Computed values

We ran LDA on monoclinic InScAl2N4 [Pm] and found that its cell volume V (8 atoms) is 98.37 Å³.
We ran PBEsol on monoclinic Ca5Pd2 [C2/c] and found that its unit cell volume (Z = 4) is 807.0 Å³.